Calculated properties

When Sc2PtAu6 in C2/m, monoclinic is calculated with DFT-r2SCAN, the reflectance (450 nm) is 47 %, the reflectance (550 nm) is 51 %, the reflectance (633 nm) is 51 % and the reflectance (650 nm) is 52 %.

When CaLaRh2Al in Imm2 is calculated with DFT-r2SCAN, the reflectance (450 nm) is 48 %, the reflectance (550 nm) is 46 %, the reflectance (633 nm) is 49 % and the reflectance (650 nm) is 49 %.

When CuPd2S4 in Cmmm, orthorhombic is calculated with DFT-r2SCAN, the reflectance (450 nm) is 52 %, the reflectance (550 nm) is 59 %, the reflectance (633 nm) is 60 % and the reflectance (650 nm) is 59 %.

When Sc2RuGe in P4/mmm, tetragonal is calculated with DFT-r2SCAN, the reflectance (450 nm) is 49 %, the reflectance (550 nm) is 54 %, the reflectance (633 nm) is 57 % and the reflectance (650 nm) is 57 %.

When InMoS2 in P6_3/mmc, hexagonal is calculated with r2SCAN+rVV10, the reflectance (450 nm) is 38 %, the reflectance (550 nm) is 36 %, the reflectance (633 nm) is 32 % and the reflectance (650 nm) is 30 %.

We ran DFT-r2SCAN on AgNi4Se8 in F-43m and found that its reflectance (450 nm) is 41 %, its reflectance (550 nm) is 46 %, its reflectance (633 nm) is 50 % and its reflectance (650 nm) is 51 %.

When Sr2Ag3ZnAl4 in P-4m2, tetragonal is calculated with DFT-r2SCAN, the reflectance (450 nm) is 58 %, the reflectance (550 nm) is 71 %, the reflectance (633 nm) is 67 % and the reflectance (650 nm) is 67 %.

We ran r2SCAN+rVV10 on AgBi2 in C2/m, monoclinic and found that its reflectance (450 nm) is 70 %, its reflectance (550 nm) is 73 %, its reflectance (633 nm) is 76 % and its reflectance (650 nm) is 76 %.

When ScCrNi4 in F-43m, cubic is calculated with DFT-r2SCAN, the reflectance (450 nm) is 51 %, the reflectance (550 nm) is 60 %, the reflectance (633 nm) is 62 % and the reflectance (650 nm) is 64 %.

When HfZr5 in Cmmm is calculated with DFT-r2SCAN, the reflectance (450 nm) is 51 %, the reflectance (550 nm) is 53 %, the reflectance (633 nm) is 58 % and the reflectance (650 nm) is 59 %.

When Sr2MgAg6 in P-3m1, trigonal is calculated with DFT-r2SCAN, the reflectance (450 nm) is 74 %, the reflectance (550 nm) is 80 %, the reflectance (633 nm) is 80 % and the reflectance (650 nm) is 80 %.

When ordered TiPdCuIn0.5Al0.5 in P-4m2, tetragonal is calculated with DFT-r2SCAN, the reflectance (450 nm) is 41 %, the reflectance (550 nm) is 40 %, the reflectance (633 nm) is 45 % and the reflectance (650 nm) is 46 %.

We ran DFT-r2SCAN on CaFe5As3 in P2_1/m, monoclinic and found that its reflectance (450 nm) is 44 %, its reflectance (550 nm) is 47 %, its reflectance (633 nm) is 49 % and its reflectance (650 nm) is 50 %.

When La2Ir5B4 in Fmmm, orthorhombic is calculated with DFT-r2SCAN, the reflectance (450 nm) is 46 %, the reflectance (550 nm) is 50 %, the reflectance (633 nm) is 53 % and the reflectance (650 nm) is 53 %.

We ran DFT-r2SCAN on ScAu4Zn3 in P4/mmm, tetragonal and found that its reflectance (450 nm) is 57 %, its reflectance (550 nm) is 63 %, its reflectance (633 nm) is 66 % and its reflectance (650 nm) is 67 %.

When SrCoNi2 in R-3m, rhombohedral is calculated with DFT-r2SCAN, the reflectance (450 nm) is 49 %, the reflectance (550 nm) is 50 %, the reflectance (633 nm) is 50 % and the reflectance (650 nm) is 51 %.

We ran DFT-r2SCAN on ordered Mg1.5Zn0.5Ni in Fd-3m, cubic and found that its reflectance (450 nm) is 60 %, its reflectance (550 nm) is 63 %, its reflectance (633 nm) is 68 % and its reflectance (650 nm) is 69 %.

When PtAuGa in Imm2, orthorhombic is calculated with DFT-r2SCAN, the reflectance (450 nm) is 55 %, the reflectance (550 nm) is 56 %, the reflectance (633 nm) is 60 % and the reflectance (650 nm) is 60 %.

When Y2CuZn16 in R3m, rhombohedral is calculated with DFT-r2SCAN, the reflectance (450 nm) is 63 %, the reflectance (550 nm) is 55 %, the reflectance (633 nm) is 55 % and the reflectance (650 nm) is 56 %.

When Y5Ni2Te in I4/mcm, tetragonal is calculated with DFT-r2SCAN, the reflectance (450 nm) is 49 %, the reflectance (550 nm) is 50 %, the reflectance (633 nm) is 48 % and the reflectance (650 nm) is 50 %.

When LaCo2BP in I4mm is calculated with DFT-r2SCAN, the reflectance (450 nm) is 38 %, the reflectance (550 nm) is 49 %, the reflectance (633 nm) is 54 % and the reflectance (650 nm) is 54 %.

When NiPt2Se4 in Fd-3m, cubic is calculated with DFT-r2SCAN, the reflectance (450 nm) is 27 %, the reflectance (550 nm) is 58 %, the reflectance (633 nm) is 62 % and the reflectance (650 nm) is 61 %.

We ran DFT-r2SCAN on Sc2MgRh2 in Immm, orthorhombic and found that its reflectance (450 nm) is 49 %, its reflectance (550 nm) is 51 %, its reflectance (633 nm) is 51 % and its reflectance (650 nm) is 51 %.

When RhSnAs in P21/c is calculated with DFT-r2SCAN, the reflectance (450 nm) is 51 %, the reflectance (550 nm) is 47 %, the reflectance (633 nm) is 44 % and the reflectance (650 nm) is 44 %.

We ran DFT-r2SCAN on BaZnGa in Cmce, orthorhombic and found that its reflectance (450 nm) is 40 %, its reflectance (550 nm) is 49 %, its reflectance (633 nm) is 57 % and its reflectance (650 nm) is 58 %.

When Ca4RuGa in C2/c, monoclinic is calculated with DFT-r2SCAN, the reflectance (450 nm) is 51 %, the reflectance (550 nm) is 53 %, the reflectance (633 nm) is 54 % and the reflectance (650 nm) is 55 %.

We ran DFT-r2SCAN on Ca6GaSn2 in P-62m and found that its reflectance (450 nm) is 39 %, its reflectance (550 nm) is 61 %, its reflectance (633 nm) is 59 % and its reflectance (650 nm) is 59 %.

When TaCuSn2 in P4/nmm, tetragonal is calculated with DFT-r2SCAN, the reflectance (450 nm) is 54 %, the reflectance (550 nm) is 55 %, the reflectance (633 nm) is 55 % and the reflectance (650 nm) is 55 %.

We ran DFT-r2SCAN on Ru2PdAl3 in Cmmm and found that its reflectance (450 nm) is 46 %, its reflectance (550 nm) is 48 %, its reflectance (633 nm) is 48 % and its reflectance (650 nm) is 48 %.

We ran DFT-r2SCAN on SnNb5Se8 in C2/m, monoclinic and found that its reflectance (450 nm) is 35 %, its reflectance (550 nm) is 44 %, its reflectance (633 nm) is 47 % and its reflectance (650 nm) is 48 %.

We ran DFT-r2SCAN on SrLa2Zn2Ga2 in R-3m, rhombohedral and found that its reflectance (450 nm) is 63 %, its reflectance (550 nm) is 66 %, its reflectance (633 nm) is 62 % and its reflectance (650 nm) is 61 %.

We ran DFT-r2SCAN on LaMgSi in Pnma, orthorhombic and found that its reflectance (450 nm) is 51 %, its reflectance (550 nm) is 48 %, its reflectance (633 nm) is 51 % and its reflectance (650 nm) is 51 %.